Calculated properties

compound & symmetry & system & functional & result \\
\hline
Mo2MnO8 & P-1, no. 2 & at 300 K & r2SCAN+U+rVV10 & percentage ratio of third-order to harmonic forces under classical thermal sampling 14; 4ph percentage of the scattering rate of heat-carrying modes 10; percentage of κ_lat carried by phonon coherences 2 \\
SnKSb & P63mc, no. 186 & at 300 K & r2SCAN+rVV10 & percentage ratio of third-order to harmonic forces under classical thermal sampling 21; 4ph percentage of the scattering rate of heat-carrying modes 17; percentage of κ_lat carried by phonon coherences 3 \\
SnAgLaSe3 & P21/m, no. 11 & at 300 K & r2SCAN+rVV10 & percentage ratio of third-order to harmonic forces under classical thermal sampling 23; 4ph percentage of the scattering rate of heat-carrying modes 12; percentage of κ_lat carried by phonon coherences 29 \\
NaZn(CO3)(OH) & Pc, no. 7 & at 300 K & r²SCAN & percentage ratio of third-order to harmonic forces under classical thermal sampling 15 \\
bismuth(III) selenite & P21/c, no. 14 & at 300 K & r²SCAN & percentage ratio of third-order to harmonic forces under classical thermal sampling 15; 4ph percentage of the scattering rate of heat-carrying modes 15; percentage of κ_lat carried by phonon coherences 37 \\
TiMgN2 & Pnma, no. 62 & at 600 K & r²SCAN & percentage ratio of third-order to harmonic forces under classical thermal sampling 19; 4ph percentage of the scattering rate of heat-carrying modes 15; percentage of κ_lat carried by phonon coherences 10 \\
CaFeSn(PO4)3 & R3c & at 300 K & r2SCAN+U & percentage ratio of third-order to harmonic forces under classical thermal sampling 13 \\
hexagonal hafnium diboride & - & at 600 K & r²SCAN & percentage ratio of third-order to harmonic forces under classical thermal sampling 15; 4ph percentage of the scattering rate of heat-carrying modes 5; percentage of κ_lat carried by phonon coherences 0.00 \\
In2GaAs3 & I-4m2 & at 600 K & r2SCAN+rVV10 & percentage ratio of third-order to harmonic forces under classical thermal sampling 24; 4ph percentage of the scattering rate of heat-carrying modes 26; percentage of κ_lat carried by phonon coherences 2 \\
Ag2BeSnSe4 & I-4 & at 300 K & r2SCAN+rVV10 & percentage ratio of third-order to harmonic forces under classical thermal sampling 22; 4ph percentage of the scattering rate of heat-carrying modes 36; percentage of κ_lat carried by phonon coherences 16 \\
Sr2CoB2O6 & C2/m, no. 12 & at 600 K & r2SCAN+U & percentage ratio of third-order to harmonic forces under classical thermal sampling 19; percentage of κ_lat carried by phonon coherences 23 \\
Na2BaMgP2O8 & P-3, no. 147 & at 300 K & r²SCAN & percentage ratio of third-order to harmonic forces under classical thermal sampling 14; 4ph percentage of the scattering rate of heat-carrying modes 22; percentage of κ_lat carried by phonon coherences 21 \\
iron diboride & Pnma, no. 62 & at 300 K & r²SCAN & percentage ratio of third-order to harmonic forces under classical thermal sampling 13; 4ph percentage of the scattering rate of heat-carrying modes 2; percentage of κ_lat carried by phonon coherences 0.00 \\
ordered CuIn0.5Al0.5Se0.5S1.5 & P1, no. 1 & at 300 K & r²SCAN & percentage ratio of third-order to harmonic forces under classical thermal sampling 21; 4ph percentage of the scattering rate of heat-carrying modes 13; percentage of κ_lat carried by phonon coherences 2 \\
NdCsS2 & P63/mmc, no. 194 & at 600 K & r2SCAN+rVV10 & percentage ratio of third-order to harmonic forces under classical thermal sampling 29; 4ph percentage of the scattering rate of heat-carrying modes 15; percentage of κ_lat carried by phonon coherences 6 \\
Ba2PdZrO6 & Fm-3m & at 300 K & r²SCAN & percentage ratio of third-order to harmonic forces under classical thermal sampling 15; 4ph percentage of the scattering rate of heat-carrying modes 6; percentage of κ_lat carried by phonon coherences 4 \\
HgCu2SiS4 & Pmn21, no. 31 & at 300 K & r²SCAN & percentage ratio of third-order to harmonic forces under classical thermal sampling 21; 4ph percentage of the scattering rate of heat-carrying modes 23; percentage of κ_lat carried by phonon coherences 9 \\
cobalt(II) antimonate & P-31m, no. 162 & at 600 K & r2SCAN+U & percentage ratio of third-order to harmonic forces under classical thermal sampling 17; 4ph percentage of the scattering rate of heat-carrying modes 10; percentage of κ_lat carried by phonon coherences 6 \\
InNi2BiO6 & R3, no. 146 & at 300 K & r2SCAN+U & percentage ratio of third-order to harmonic forces under classical thermal sampling 15; 4ph percentage of the scattering rate of heat-carrying modes 3; percentage of κ_lat carried by phonon coherences 2 \\
gallium monophosphide & P42/mnm, no. 136 & at 300 K & r²SCAN & percentage ratio of third-order to harmonic forces under classical thermal sampling 17; 4ph percentage of the scattering rate of heat-carrying modes 12; percentage of κ_lat carried by phonon coherences 0.00 \\
orthorhombic indium orthovanadate & - & at 300 K & r²SCAN & percentage ratio of third-order to harmonic forces under classical thermal sampling 14; 4ph percentage of the scattering rate of heat-carrying modes 7; percentage of κ_lat carried by phonon coherences 2 \\
CoSrAs2O7 & P21/c, no. 14 & at 300 K & r2SCAN+U & percentage ratio of third-order to harmonic forces under classical thermal sampling 16; 4ph percentage of the scattering rate of heat-carrying modes 7; percentage of κ_lat carried by phonon coherences 16 \\
La3PdO6 & R-3 & at 300 K & r²SCAN & percentage ratio of third-order to harmonic forces under classical thermal sampling 15; 4ph percentage of the scattering rate of heat-carrying modes 4; percentage of κ_lat carried by phonon coherences 8 \\
Ru2PtBa6O12Cl2 & P-3m1, no. 164 & at 300 K & r²SCAN & percentage ratio of third-order to harmonic forces under classical thermal sampling 16; 4ph percentage of the scattering rate of heat-carrying modes 17; percentage of κ_lat carried by phonon coherences 24 \\